crystal, symmetry, functional, result
TiZrMoSi6, "P2, monoclinic", MACE-MPA-0 (machine-learned potential), unit cell volume 131.9 Å³; number of formula units Z 1; volume per atom 14.65 Å³
MoTaN, "P4/nmm, tetragonal", r2SCAN meta-GGA, cell volume V (Z = 2) 75.96 Å³
sulvanite-type Cu3NbS4, -, r2SCAN meta-GGA, cell volume (Z = 1) 164.9 Å³
As2TeSe2, "C2/m, monoclinic", r²SCAN+rVV10, cell volume V 521.4 Å³; number of atoms in the cell 20
KPb4B3N6, "Im-3m, cubic", r2SCAN meta-GGA, cell volume 465.9 Å³; number of atoms in the cell 28
RbNaO, "P4/nmm, tetragonal", r2SCAN meta-GGA, unit cell volume 106.6 Å³; number of atoms in the cell 6
Au3Cu, Cmmm, r2SCAN meta-GGA, unit cell volume 129.9 Å³; number of formula units Z 2; volume per atom 16.24 Å³
CsH2N, "Cm, monoclinic", PET-OMat-S (machine-learned potential), cell volume (8 atoms) 162.1 Å³
ordered InAs0.8P0.2, "Imm2, orthorhombic", HSE06 hybrid DFT, conventional cell volume (20 atoms) 558.1 Å³; volume per atom 27.90 Å³
TiMoTaSe6, P3m1, BEEF-vdW, cell volume V 204.7 Å³; number of formula units Z 1; volume per atom 22.74 Å³
Mg3STe2, "Imm2, orthorhombic", r2SCAN meta-GGA, volume of the conventional unit cell 354.3 Å³; number of formula units Z 2
Fe6Zn2CN, "Amm2, orthorhombic", r2SCAN meta-GGA, volume of the conventional unit cell 224.4 Å³; number of formula units Z 2
CuCoO2, C2/m, r2SCAN meta-GGA, unit cell volume 78.24 Å³; number of formula units Z 2; volume per atom 9.780 Å³
C15H15N5O4, "P-1, triclinic", r²SCAN+rVV10, conventional cell volume (78 atoms) 698.9 Å³
VSi, "Cmmm, orthorhombic", PET-OMat-S (machine-learned potential), conventional cell volume (4 atoms) 51.89 Å³; volume per atom 12.97 Å³
HfSnS4, "P2/m, monoclinic", rev-vdW-DF2, conventional cell volume (Z = 1) 135.9 Å³; volume per atom 22.64 Å³
CaCuGe2O6, "C2/c, monoclinic", r2SCAN meta-GGA, unit-cell volume (Z = 4) 477.6 Å³
NaAg3VSe4, "P-43m, cubic", r²SCAN+rVV10, volume of the unit cell 236.5 Å³; number of formula units Z 1
CaZnBr2, "R-3m, rhombohedral", PET-OMAD-S (machine-learned potential), cell volume (hexagonal axes) 455.9 Å³; number of formula units Z 3
BaSrCuO3, "Imm2, orthorhombic", SevenNet-l3i5 (machine-learned potential), cell volume (Z = 2) 195.9 Å³; volume per atom 16.32 Å³
In2O3, "P-42_1c, tetragonal", GGA-PBEsol, unit cell volume 305.9 Å³; number of atoms in the cell 20; volume per atom 15.30 Å³
ordered Ga0.75In0.25Sb, "P-43m, cubic", PET-OMAD-S (machine-learned potential), conventional cell volume (8 atoms) 240.0 Å³; volume per atom 30.01 Å³
Rb2Sc2Bi2Se, I4/mmm, GGA-PBEsol, unit-cell volume (Z = 2) 473.1 Å³
VSn2S2Se4, "C2/m, monoclinic", r²SCAN+rVV10, unit cell volume (Z = 2) 425.9 Å³; volume per atom 23.66 Å³